Calculated properties

ensemble Monte Carlo (on r2SCAN's valleys corrected by HSE06, with an input set by hand) gives chalcopyrite MgSiAs2 (No. 122) (bands: hse06, direction: fastest, kelvin: 300, field: 100, length: 50, height: 0.53) (remark: with an input chosen by hand) a transient electron drift velocity averaged over the initial 50 nm at 100 kV/cm of 1.84 10⁷ cm/s and an electron mobility parallel to the electric field (Monte Carlo) of 570 cm² V⁻¹ s⁻¹.